DFT results

When MgIrTlH6 (P312) is calculated with r2SCAN, the electric field gradient V_zz at Mg is 3.33 ×10²¹ V/m², the EFG asymmetry (Mg) is 0.00, the unsigned quadrupole coupling constant (QCC) of Mg is 16.0 MHz, the position of the highest-frequency peak in the magnesium NQR spectrum is 4.81 MHz, the electric field gradient V_zz at Tl is -10.8 ×10²¹ V/m² and the EFG asymmetry (Tl) is 0.00.